- Hg3Te2Br2 (R32): optB86b-vdW magnetic moment 0.00 μB per formula unit
- CoGaSb2 (Cmce, no. 64): r²SCAN+rVV10 total magnetic moment 0.00 μB/formula unit
- CoRu3Ag6Cu6 (Pm): r2SCAN (remark: another spin order may be lower) total magnetic moment 5.39 μB/formula unit
- NaSi (C2/c, no. 15): r2SCAN magnetic moment 0.00 μB per formula unit
- RbYbSe2 (R-3m): r²SCAN+rVV10 total spin moment 0.00 μB per formula unit
- Y2CrO4 (Immm, no. 71): r²SCAN+U total spin moment 0.00 μB per formula unit
- isoferroplatinum (FePt3): r2SCAN (remark: not the ground state) magnetic moment 4.75 μB per formula unit
- SmZn3 (Cmcm, no. 63): PBE (remark: 4f moments left out) total magnetic moment 0.00 μB per formula unit
- LaScPt (I4/mmm, no. 139): BEEF-vdW total magnetic moment 0.00 μB/formula unit
- Fe2Co3 (I4/mmm, no. 139): PBE total magnetic moment 9.85 μB/formula unit
- Ca2Th3Ge3 (P63/mcm, no. 193): PBEsol total spin moment 0.00 μB per formula unit
- La3MoAs5 (Pcca): r²SCAN+rVV10 total spin moment 0.00 μB/formula unit
- Mg2CrRuO6 (P-31c): r²SCAN+rVV10 total magnetic moment 0.00 μB per formula unit
- KGe2AsTe (P42): r2SCAN total spin moment per formula unit 0.00 μB
- BaMn4O8 (R-3m): PBE (remark: another spin order may be lower) magnetic moment 10.00 μB per formula unit
- VOF (P21/c, no. 14): PBEsol total spin moment 2.00 μB per formula unit